## Sr₂Zn₂Ga₃ (space group C2/m, #12)
r2SCAN results
bulk modulus B: 43 GPa

## La₂FePt₃Ge₄ (space group P4̄m2, #115)
r2SCAN results
occupation n_5d per Pt atom: 8.9
centre of gravity of the occupied Pt 5d states with respect to the Fermi energy: -3.96 eV
occupation n_4s per Ge atom: 1.4
centre of gravity of the occupied Ge 4s states with respect to the Fermi energy: -9.06 eV
occupation n_4p per Ge atom: 2.9
centre of gravity of the occupied Ge 4p states with respect to the Fermi energy: -3.52 eV

## Rb₂K₃TlF₆ (space group C2/m, #12)
r2SCAN results
VB1–VB2 splitting: 1.36 eV

## Fm3̄m yttrium antimonide (100) covered by Pnma nickel monosilicide (111)
r2SCAN+rVV10 results
work of separation: 1.95 J/m^2
minimum interfacial distance: 2.49 Å
contact potential: 0.42 eV

## L12 ZrPt₃, ε_biax = +0.75% in the (001) plane
MS-B86bl results
DOS near EF (about ±0.2 eV): 0.124 states/eV per atom
E(ε) − E(0): 2.068 meV/atom
average in-plane stress (tensile positive): 2.729 GPa

## P3₁21 IrGe₄ (0001)/C2/m HgCdO₂ (100)
r2SCAN+rVV10 with HSE06 band edges results
remark: this method failed a lab check: a barrier's change between two metals on one substrate
ΦBn: 0.41 eV
ΦBp: 1.44 eV

## BaRuGa3 (space group Cm)
r2SCAN results
volume: 22.4 Å^3/atom

## titanium mononitride (TiN)
optB86b-vdW results
remark: the same as without the splitting, since it is a metal in optB86b-vdW
maximum phonon frequency at Γ with the non-analytical term correction: 528 1/cm

## amorphous Hf₁₆.₆₇Si₁₆.₆₇O₆₆.₆₇, Si-on-Hf antisite defect (Si(Hf)), mean value for the sites sampled
HSE06 results
remark: this method failed its lab check; a learned potential made the glass; only 2 of 6 sites gave a value
defect U_eff, charge state -1: -1.23 eV

## Ca2NiPtP2 (space group Pmc21)
HSE06 results
calculated lowest direct bandgap: 0.48 eV
calculated band-gap energy (incl. SOC): 0.23 eV
calculated direct band gap with SOC: 0.40 eV

## Zr₃Fe₂Cu (space group P4/mmm, #123)
r2SCAN results
ΔHf: -0.04 eV/atom

## NaLiCrO₄ (space group I4̄, #82)
HSE06 results
volume: 15.0 Å^3/atom

## BaAsS₂ (space group P2₁/c, #14)
r2SCAN+SOC results
undoped Seebeck coefficient α at 900 K (scattering rate ∝ DOS): -632 uV/K

## Sc₂Se (space group P6₃mc, #186)
MACE-MPA-0 (machine-learned potential) results
ΔHf: -1.00 eV/atom

## CaNi₃Se₄ (space group C2/m, #12)
r2SCAN results
calculated Eg: 0.00 eV

## SrV₂(P₂O₇)₂ (space group P1̄, #2)
r2SCAN+U results
Sr phonon band center: 107 1/cm
V phonon band center: 307 1/cm
P phonon band center: 644 1/cm
O phonon band center: 525 1/cm